Within PET-MAD-S 1.6 (machine-learned potential), MgHfRuAu (space group F-43m) is found to have a volume of the unit cell of 270.8 Å³ and a number of atoms in the cell of 16.
CsMgI3 (cesium magnesium iodide) (space group P63/mmc) was studied in r2SCAN+rVV10, where its volume of the conventional unit cell equals 400.7 Å³ and its number of atoms in the cell equals 10.
CdN6 (space group C2) was studied in SOGGA, where its volume of the conventional unit cell (Z = 4) equals 402.6 Å³.
Within HSE06, RbCoF4 (space group P4/mmm) is found to have a unit cell volume (Z = 1) of 95.82 Å³.
Sc5Ge2 (space group C2/c) was studied in r2SCAN+rVV10, where its unit cell volume (28 atoms) equals 604.0 Å³.
Within HSE06, Hg2SiSe4 (space group I-42m) is found to have a cell volume (14 atoms) of 397.0 Å³.
Within r2SCAN+SOC, PtPdSi2 (space group Pmc21) is found to have a cell volume (8 atoms) of 119.3 Å³.
Nb4Ru4CN3 (space group I4mm) was studied in r2SCAN, where its volume of the unit cell equals 288.9 Å³ and its number of formula units Z equals 2.
Within rev-vdW-DF2, LaAsSe4 (space group P-1) is found to have a conventional cell volume (Z = 2) of 341.4 Å³.
Within r2SCAN, Li2YScO4 (space group I-4m2) is found to have a cell volume (Z = 2) of 183.2 Å³.
Within HSE06, 2H-silver gallium oxide (space group P63/mmc) is found to have a cell volume of 96.69 Å³, a number of atoms in the cell of 8 and a volume per atom of 12.09 Å³.
LaZn2Ga3 (space group P6/mmm) was studied in PBEsol, where its unit cell volume equals 110.8 Å³ and its number of atoms in the cell equals 6.
Co5Ni3Pt2 (space group Amm2) was studied in EAM (force field), where its unit cell volume equals 230.3 Å³, its number of formula units Z equals 2 and its volume per atom equals 11.51 Å³.
Within SCAN, L12 AuCu3 (space group Pm-3m) is found to have a volume of the unit cell of 50.95 Å³ and a number of atoms in the cell of 4.
Within PET-OMat-S (machine-learned potential), Cs2FeSe2 (space group Ibam) is found to have a unit cell volume (Z = 4) of 734.9 Å³.
FeCoNi (space group I4mm) was studied in MEAM (force field), where its volume of the unit cell (Z = 2) equals 68.04 Å³.